According to hybrid DFT (HSE06), CsRb2K2ReO6 (space group C2/m) has a theoretical least direct gap of 3.73 eV, a theoretical band gap with spin-orbit coupling of 3.60 eV and a theoretical least direct gap with spin-orbit coupling of 3.68 eV.